First-principles data

| Crystal | Space group | Case | Method | Remark | Result |
|---|---|---|---|---|---|
| TiAlCa₂Si₂O₉F | P1 | - | DFT-r2SCAN | signs depend on the cell's orientation | piezoelectric strain coefficient (d11) 0.1 pC/N; piezoelectric strain coefficient (d12) 0.1 pC/N; piezoelectric strain coefficient (d13) 0.3 pC/N; piezoelectric strain coefficient (d14) -0.3 pC/N; piezoelectric strain coefficient (d15) -0.7 pC/N; piezoelectric strain coefficient (d16) 0.8 pC/N |
| (011) IrAlMgS₄ surface | Imma | - | DFT-r2SCAN | - | surface energy 0.80 J/m² |
| CeCo4B4 | P42/nmc | - | DFT-r2SCAN | - | permittivity at 633 nm (ε1) 1.9; permittivity at 633 nm (ε2) 27 |
| TlBa5I4 | I4/m | - | r²SCAN+rVV10 | - | plasma frequency 1.80 eV; rms Fermi velocity 4.07 ×10⁵ m/s; resistivity times mean free path 63.0 ×10⁻¹⁶ Ω m²; lowest plasma frequency 1.63 eV; highest plasma frequency 2.10 eV; resistivity times mean free path along best axis 48.6 ×10⁻¹⁶ Ω m² |
| (101̄1) Ti₁₂La₁₄O₄₅ surface | P3̄ | - | DFT-r2SCAN | - | surface energy 1.22 J/m² |
| ordered Zr₁.₅Hf₀.₅AlC | P3̄m1 | - | SevenNet-l3i5 (machine-learned potential) | - | formation energy -0.70 eV per atom |
| AuSrBaN | Cmcm | at T = 300 K | r²SCAN+rVV10 | - | lattice thermal conductivity within one 100 nm grain (a) 1.5 W/(m K); lattice thermal conductivity within one 100 nm grain (b) 0.32 W/(m K); lattice thermal conductivity within one 100 nm grain (c) 0.92 W/(m K) |
| Ca3AgGa2 | Cmmm | - | DFT-r2SCAN | - | elastic constant (C44) 35.7 GPa; elastic constant (C55) 38.0 GPa; elastic constant (C66) 10.5 GPa |
| CrMoLa₂C₃ | Cm | - | DFT-r2SCAN | - | resistivity times mean free path along worst axis 44.9 ×10⁻¹⁶ Ω m² |
| Zn₁₆AgCa₂ | R3m | - | DFT-r2SCAN | - | colour CIELAB (L*) 86; colour CIELAB (a*) 0.00; colour CIELAB (b*) -3; colour CIELAB (C*) 3 |
| Y2MnFeO6 | P21/c | - | DFT-HSE06 | - | calculated band gap 2.27 eV |
| chalcopyrite AlCuTe₂ | - | - | HSE06+D3 | without LO-TO splitting | highest zone-center phonon frequency 343 cm⁻¹ |